barium nitride Ba2N (space group R-3m, #166) by optB86b-vdW => sliding barrier ΔE_slide 0.28 meV/Å², interlayer slip barrier (harder-to-shear interface if there are two) 0.28 meV/Å²
orthorhombic SiS2 by r2SCAN+rVV10 => C11 14.5 GPa, C12 11.5 GPa, C13 -1.3 GPa, C22 14.2 GPa, C23 5.1 GPa, C33 139 GPa
Ti5Pd6Al intermetallic (space group Immm, #71) by DFT (r2SCAN) => occupation n_3d per Ti atom 2.8, centroid of the occupied Ti 3d PDOS (E_F = 0) -1.96 eV, occupation n_4d per Pd atom 9.2, centroid of the occupied Pd 4d PDOS (E_F = 0) -3.97 eV, occupation n_3p per Al atom 2.5, centroid of the occupied Al 3p PDOS (E_F = 0) -3.57 eV
NiPd2Zn3 intermetallic (space group P4/mmm, #123) by DFT (r2SCAN) => electron–phonon mass-enhancement parameter λ 0.21, relative contribution of the three lowest phonon branches to λ 43 %, superconducting T_c 0.00 K, anisotropic superconducting transition temperature 0.00 K, renormalized Sommerfeld coefficient γ_0(1 + λ_ep) 6.4 mJ/(K² mol of formula units), N_↑(E_F) + N_↓(E_F) 0.37 per eV per atom
magnesium cadmium gold iodide MgCdAuI5 (space group C2/m, #12) by r2SCANh => V/N 38.3 A^3/atom
C15H13BrN2 (space group P-1) by r2SCAN+rVV10 => m_h* at 18° from [101] 13 m₀, m_h* at 17° from [11−1] 41 m₀
cesium scandium iodide Cs2ScI5 (space group I4mm, #107) by r2SCAN + spin-orbit coupling => spin splitting ΔE_VB 0.00 meV, conduction band spin-splitting energy 0.00 meV
6R-TaS2 (space group R3m) by r2SCAN+rVV10 => occupation n_5d per Ta atom 3.8, occupation n_3p per S atom 4.4, centroid of the occupied S 3p PDOS (E_F = 0) -3.74 eV
MgGe(PO4)2 (space group C2/m), (001) surface, ending in half a plane of Ge over O, from the bulk band edges by DFT (r2SCAN) => E_vac − E_CBM 1.97 eV
Sc4RhAu3 intermetallic (space group Pmmm, #47) by DFT (r2SCAN) => occupation n_3d per Sc atom 1.8, centroid of the occupied Sc 3d PDOS (E_F = 0) -2.53 eV, occupation n_4d per Rh atom 8.5, centroid of the occupied Rh 4d PDOS (E_F = 0) -2.66 eV, occupation n_5d per Au atom 9.6, centroid of the occupied Au 5d PDOS (E_F = 0) -5.32 eV
ZnSnP1.25As0.75 (space group I-42d, #122), substitutionally disordered alloy by r2SCAN+rVV10 => V/N 23.3 A^3/atom
MnSb2O6Te (space group C2/c, #15) by r2SCAN+U shifted to the HSE06 gap => refractive index along the b axis at 589 nm 2.21, 589 nm refractive index for polarization 37° off the c-axis 2.24, index of refraction at 589 nm along a principal axis tilted 49° from a 2.31
Fe2Rh3Cu intermetallic (space group P4/mmm, #123) by DFT (r2SCAN) => Fe 3d contribution to N(E_F) in states per eV per Fe atom 0.24, Rh 4d contribution to N(E_F) in states per eV per Rh atom 0.36, Cu 3d contribution to N(E_F) in states per eV per Cu atom 0.31
scandium zinc titanium oxide Sc2ZnTiO6 (space group R-3, #148) by r2SCAN+D3(BJ)-ATM (remark: doubtful) => m_e* 1.83 m₀
Li3P7 (space group P212121) by DFT (r2SCAN) => C44 12.8 GPa, C55 12.3 GPa, C66 18.3 GPa
CaTaN2 (space group R-3m), (10-10) surface, 5.4 Å film by r2SCAN+SOC => specific surface energy 2.00 J m⁻²
tantalum cobalt germanide TaCo4Ge6 (space group I-42m, #121) by DFT-PBEsol => V/N 14.3 A^3/atom
SrGa3Al intermetallic (space group I4mm, #107) by DFT-PBEsol => basal-plane ρ_e-ph at 300 K 14.76 μΩ-cm, 300 K lattice-scattering resistivity along c 46.69 μΩ-cm, total EPC strength λ 0.328, mean free path l_e of conduction electrons at 300 K 12.04 nm
magnesium indium aluminum telluride MgInAlTe4 (space group I-4, #82) by r2SCAN+rVV10 => closest Al–Te contact distance 2.63 angstrom, closest Mg–Te contact distance 2.80 angstrom, closest In–Te contact distance 2.81 angstrom
C13H9BrF3N (space group P21/m) by r2SCAN+rVV10 => m_e* 3.10 m₀
ZrCuGeP (space group P4/nmm), (100) surface, ending in ZrCuGeP over ZrCuGeP by DFT (r2SCAN) => specific surface energy 1.67 J m⁻²
strontium molybdenum fluoride SrMoF6 (space group C2/m, #12) by r2SCAN+U (remark: the magnetic order is undecided) => maximum atomic magnetic moment μ_max 1.11 μ_B, net magnetization 0.00 T, E(lowest non-FM order) − E(FM) 0.0 meV per magnetic atom
MgSiO3 (space group Pbcn), electrons by HSE06 + spin-orbit coupling => Seebeck coefficient (1e+18 cm⁻³ doping, 300 K) -387 μV K⁻¹, Seebeck coefficient (1e+19 cm⁻³ doping, 300 K) -198 μV K⁻¹, Seebeck coefficient (1e+20 cm⁻³ doping, 300 K) -60 μV K⁻¹
GaSb/InAs heterojunction on InP0.6875Sb0.3125(001) by HSE06 + spin-orbit coupling => conduction band lineup (InAs measured from GaSb) -0.899 eV, valence band lineup (GaSb measured from InAs) 0.589 eV, calculated band gap E_g of GaSb 0.610 eV, calculated band gap E_g of InAs 0.300 eV; vs experimental value: the interface of GaSb with InAs: valence band offset = 0.51 eV (in size); the interface of InAs with GaSb: conduction band offset = 0.88 eV (GaSb's edge is the higher, 300 K)
barium silver hafnium sulfide BaAg2HfS4 (space group I222, #23) by r2SCAN+rVV10 => occupied S 3p band center relative to the valence band maximum -3.54 eV
KLu(SO4)2 (space group R-3, #148) by DFT (r2SCAN) => mean atoms-in-molecules (AIM) basin volume for K 20.4 Å³, mean atoms-in-molecules (AIM) basin volume for Lu 12.0 Å³, mean atoms-in-molecules (AIM) basin volume for S 3.5 Å³, mean atoms-in-molecules (AIM) basin volume for O 16.3 Å³
thorium tin iodide ThSnI6 (space group P-31c, #163) by r2SCAN+rVV10 => bulk modulus K 19 GPa
BiScGeO5 (space group C2/c, #15) by DFT (r2SCAN) => electron density-of-states effective mass 2.0 m₀, 300 K effective density of conduction-band states N_C 7e+19 per cm³, energy of the next conduction band above the lowest one 1.02 eV, valence-band hole effective mass 1.5 m₀, m_h* (DOS) 1.8 m₀, effective DOS N_v (T = 300 K) 5.9e+19 per cm³
Zr4InSiC2 (space group P-6m2, #187) by HSE03 => calculated E_gap 0.00 eV
Cmcm YGe3(010)/F-43m BeSe(110) by r2SCAN+rVV10 with HSE06 band edges (remark: this method failed a lab check: a barrier's change between two metals on one substrate) => Schottky barrier height for electrons 0.764 eV, Schottky barrier height for holes 2.57 eV
stannite Cu2CoSnS4 by DFT (r2SCAN) => energy above the ground-state hull 0.0 meV/atom, ρ 4.63 g/cc, ΔH_f (incl. SOC) -0.465 eV per atom; vs experimental value: density = 4.577 g/cm³ (tetragonal, calculated from lattice parameters, X-ray)
Er3Si5/Si(111) stack, with Pt segregated at the interface by DFT (r2SCAN) => interfacial energy per unit area (γ_int) -0.39 J m⁻²